First-principles data

Q: What does r2SCAN meta-GGA give for La3Rh4Ga4 [C2/m]?
A: The reflectance (λ = 450 nm) is 51 %, the reflectance (λ = 550 nm) is 50 %, the reflectance (λ = 633 nm) is 53 % and the reflectance (λ = 650 nm) is 54 %.

Task: estimate the r2SCAN and r2SCAN+rVV10 result for Rb2Se3 [Cmc21] (remark: signs depend on the cell's orientation).
Answer: ionic part of the EO coefficient r33 3.73 pm/V, ionic part of the EO coefficient r51 3.49 pm/V, ionic part of the EO coefficient r13 3.76 pm/V, ionic part of the EO coefficient r42 1.07 pm/V and ionic part of the EO coefficient r23 0.29 pm/V

Q: What does r2SCAN with spin–orbit coupling give for electrons in Ba5Sb4 [Cmce] (remark: The undoped crystal's own electrons and holes change the coefficient by 10 μV/K or more up to 10¹⁹ per cm³ at 600 K and up to 10²⁰ at 900 K, and the second set's often at heavier doping and lower temperature too. Those values, of which some even have their sign reversed, hang on the gap, and on giving electrons and holes the same relaxation time. r2SCAN usually makes a gap too narrow. HSE06 gives these bands a gap of 0.69 eV)?
A: The thermopower S with 1e+18 carriers/cm³ at 600 K is 82 μV/K, the thermopower S with 1e+19 carriers/cm³ at 600 K is -351 μV/K, the thermopower S with 1e+20 carriers/cm³ at 600 K is -362 μV/K and the thermopower S with 1e+21 carriers/cm³ at 600 K is -161 μV/K.

Q: What does DD-RSH-CAM give for V_N in Sr2CaBN3 [P4/mmm] (position 1a, x/a = 0, y/b = 0, z/c = 0) (remark: further charges may be stable)?
A: The (+3/+2) charge transition level above the VBM is 0.71 eV, the (+3/+2) charge transition level below the CBM is 1.47 eV, the (+2/+1) charge transition level above the VBM is 1.54 eV, the (+2/+1) charge transition level below the CBM is 0.64 eV, the (+1/0) charge transition level above the VBM is 2.18 eV and the donor ionization energy (+1/0) is 0.00 eV.